Q: What does r2SCAN give for Fe5Sm3O12 in Ia-3d?
A: The Curie temperature without 4f moments is 586 K, the mean field temperature without 4f moments is 930 K, the Curie Weiss temperature without 4f moments is -1040 K, the spin wave stiffness is 863 meV Å² and the exchange stiffness is 7.0 pJ/m.